Computed values

mBEEF gives MnHfO3 (R-3) a net moment of 0.00 μB per formula unit.

r²SCAN+rVV10 gives CoPtCu4 (P-3m1) (remark: another spin order may be lower) a total spin moment of 1.82 μB per formula unit.

r²SCAN-L predicts that TaMoCo5Ni (P4/mmm) (remark: another spin order may be lower) has a magnetic moment per formula unit of 1.72 μB.

DFT (r2SCAN) gives Hf4FeRu3 (Pmmm) a total spin moment of 0.00 μB/formula unit.

r²SCAN+rVV10 gives MgAlNOF6 (Ima2) a magnetic moment per formula unit of 0.00 μB.

DFT (r2SCAN) predicts that EuGaSi (P63/mmc) has a total magnetic moment per formula unit of 0.00 μB.

DFT (PBE) predicts that VPt3Te8 (P2/m) (remark: another spin order may be lower) has a total magnetic moment of 2.10 μB per formula unit.

r²SCAN+rVV10 gives Hg3Se2Cl2 (I213) a total magnetic moment per formula unit of 0.00 μB.